Within r2SCAN, Ta₁₀Ge₆B (P3̄1m, #162) is found to have a calculated band-gap energy of 0.00 eV.
Within G0W0 with spin-orbit coupling, M-type LuTaO₄ is found to have a calculated band-gap energy of 6.30 eV.
Rb₂CuTaSe₄ (Fddd, #70) was studied in HSE06, where its calculated band-gap energy equals 2.39 eV.
Within HSE06, MnSnMoO₆ (P4₂nm, #102) is found to have a calculated band-gap energy of 1.67 eV.
Within HSE06, Cu₃CoO₆ (Cmmm, #65) is found to have a calculated band-gap energy of 0.16 eV.
TlAgUSe4 (P-1) was studied in r2SCAN+rVV10, where its calculated band-gap energy equals 0.00 eV.
Within r2SCAN, Rh₂Pt (Immm, #71) is found to have a calculated band-gap energy of 0.00 eV.
Within HSE06, Sr₂GaGeN (P2₁/m, #11) is found to have a calculated band-gap energy of 0.50 eV.
ErLuNi₂Ga₄ (Amm2, #38) was studied in HSE12, where its calculated band-gap energy equals 0.00 eV.
Sc₈Fe₃RuPd₄ (I4/mmm, #139) was studied in r2SCAN, where its calculated band-gap energy equals 0.00 eV.
ordered Mg₁.₅Zn₀.₅TiO₄ (R3̄m, #166) was studied in HSE06, where its calculated band-gap energy equals 5.53 eV.
Ra₂CdSeO₆ (Fm3̄m, #225) was studied in HSE06, where its calculated band-gap energy equals 1.45 eV.